First-principles data

Hf₉HgSn₂ [P4₂/mmc] | r²SCAN | compression modulus: 118 GPa
AgBiF₄ [I4₁/amd] | PBEsol+D3 | compression modulus: 91 GPa
Bi2NiMnO6 [P21/c] | r²SCAN | compression modulus: 157 GPa
zinc-blende GeSi [F-43m] | r²SCAN | compression modulus: 84 GPa